{"compound": "rhombohedral Ca₃SnBr₈", "space_group": "R3̄m", "method": "r2SCAN+rVV10", "valence-band separation E_v1 − E_v2 [eV]": 1.00}
{"compound": "Tl2Se2O5", "space_group": "P1", "method": "DFT (r2SCAN)", "valence-band separation E_v1 − E_v2 [eV]": 0.05}
{"compound": "Ba4As2O", "space_group": "P21/m", "method": "r2SCAN+rVV10", "valence-band separation E_v1 − E_v2 [eV]": 0.18}
{"compound": "tetragonal Ba₈As₅I", "space_group": "I4̄", "method": "r2SCAN+rVV10", "valence-band separation E_v1 − E_v2 [eV]": 0.00}
{"compound": "monoclinic silver nitrite", "space_group": "C2", "method": "r2SCAN+rVV10", "valence-band separation E_v1 − E_v2 [eV]": 1.08}
{"compound": "trigonal LiIrTl₂H₆", "space_group": "P3̄m1", "method": "DFT (r2SCAN)", "valence-band separation E_v1 − E_v2 [eV]": 0.12}
{"compound": "C16H13Cl2FN2OS", "space_group": "P-1", "method": "r2SCAN+rVV10", "valence-band separation E_v1 − E_v2 [eV]": 0.08}
{"compound": "monoclinic Sr₆Sn₂O", "space_group": "P2₁/c", "method": "DFT (r2SCAN)", "valence-band separation E_v1 − E_v2 [eV]": 0.00}
{"compound": "hexagonal samarium trihydride", "space_group": "P3̄c1", "method": "DFT (r2SCAN)", "valence-band separation E_v1 − E_v2 [eV]": 1.51}
{"compound": "cubic Ba₂PrSbO₆", "space_group": "Fm3̄m", "method": "DFT (r2SCAN)", "valence-band separation E_v1 − E_v2 [eV]": 0.00}
{"compound": "monoclinic RbGaAs", "space_group": "C2/m", "method": "r2SCAN+rVV10", "valence-band separation E_v1 − E_v2 [eV]": 0.60}
{"compound": "trigonal Cs₂Pb₂Ti₂O₇", "space_group": "P3̄m1", "method": "DFT (r2SCAN)", "valence-band separation E_v1 − E_v2 [eV]": 0.17}
{"compound": "trigonal Ba₃Ho₂WO₉", "space_group": "P3̄m1", "method": "DFT (r2SCAN)", "valence-band separation E_v1 − E_v2 [eV]": 0.02}
{"compound": "trigonal KEr(SeO₄)₂", "space_group": "P3̄", "method": "DFT (r2SCAN)", "valence-band separation E_v1 − E_v2 [eV]": 0.00}
{"compound": "Sr5Bi3N", "space_group": "I4/mcm", "method": "r2SCAN+rVV10", "valence-band separation E_v1 − E_v2 [eV]": 0.00}
{"compound": "tetragonal NaCd₂AlO₄", "space_group": "I4̄2m", "method": "DFT (r2SCAN)", "valence-band separation E_v1 − E_v2 [eV]": 0.20}